Computed values

With DFT (PBE), we obtain for LuScSiGeO₇ in P1 a conventional cell volume (11 atoms) of 140.0 Å³.
Calculations on Ta₄AlGeC₂ in P6̄m2 with DFT-LDA yield a conventional cell volume of 110.0 Å³ and a number of atoms in the cell of 8.